Computed values

Formula; Space group; Functional; Remark; Result
BiCdO2Br; Amm2; HSE06+D3; -; magnetic moment per formula unit 0.00 μB
orthorhombic Sc₄AuC₂; Cmcm; r²SCAN; -; total magnetic moment per formula unit 0.00 μB
rhombohedral Mg₂AlCr₃S₈; R3̄m; r²SCAN; -; net magnetic moment per formula unit 0.00 μB
monoclinic Ag₄ZrO₅; C2/m; r²SCAN; -; total magnetic moment 0.00 μB per formula unit
monoclinic Ag₄CdSi₂S₇; Cc; HSE06; -; total magnetic moment per formula unit 0.00 μB
monoclinic MgCo₂(PO₄)₂; C2/c; r²SCAN+U; -; net magnetic moment 3.00 μB per formula unit
CrGaS2I2; Pmm2; LDA; another spin order may be lower; total magnetic moment per formula unit 3.0 μB
tetragonal GeS₂; I4̄2d; HSEsol; -; total spin moment per formula unit 0.00 μB
tetragonal Co₂HfPt₂; I4/mmm; PBEsol; another spin order may be lower; net magnetic moment per formula unit 3.19 μB
tetragonal AgInI₂; I4/mcm; rev-vdW-DF2; -; total spin moment 0.00 μB per formula unit
Sc2Be6C4O; R-3m; r²SCAN; -; net magnetic moment 0.00 μB/formula unit
trigonal Al₂VF₉; P3̄m1; r²SCAN+U; -; total spin moment 2.00 μB/formula unit
Li4Be2CO2; R-3m; r²SCAN; -; total spin moment 0.00 μB/formula unit
Nd2NiGeO6; P21/c; r²SCAN; 4f moments left out; net magnetic moment 0.00 μB/formula unit
orthorhombic LiSiB₆; Imma; r²SCAN+rVV10; -; net magnetic moment 0.00 μB per formula unit
monoclinic Na₃CuFe₂O₆; C2/m; r²SCAN+U; -; net magnetic moment 0.00 μB per formula unit